Crystal  Symmetry  Case  Functional  Result  observed
Co$_3$O$_2$(BO$_3$)  P2/m  -  r2SCAN+U  theoretical density 5.37 g/cm³; E$_{compound}$ − E$_{competing}$ phases 27 meV per atom  -
Sb2AsPO8  -  sheet  GGA-PBEsol  effective mass of electrons 0.71 mₑ  -
α-LiAlO$_2$  -  -  DD-r2SCANH  computed band gap E$_g$ 10.67 eV  -
RbTaF6  R-3  start: r²SCAN  G₀W₀@r2SCAN  smallest direct quasiparticle gap from G0W0 on top of r2SCAN 11.13 eV; r2SCAN-based G0W0 direct–fundamental gap difference 0.02 eV  -
Ir$_3$H$_8$  Pm-3m  -  r²SCAN  theoretical density 12.58 g/cm³; atomization energy per atom 3.45 eV per atom; Fermi-level density of states 0.359 per eV per atom  -
AlBP$_2$  P-4m2  -  GGA-PBEsol  theoretical density 2.641 g/cm³; avg. NN distance r$_{NN}$ 2.110 Å; unit-cell parameter a 3.469 Å; lattice constant c 5.212 Å; average nearest-neighbor distance at the 4-coordinate P site 2.177 Å  -
YbGa$_3$  P6$_3$/mmc  -  r²SCAN  magnetic moment 0.00 μB per atom  -
CuAu-ordered In$_{0.5}$Ga$_{0.5}$P  P-4m2  -  GGA-PBE  computed band gap E$_g$ 0.75 eV  In0.5Ga0.5P (phase not stated): band gap = 1.8 eV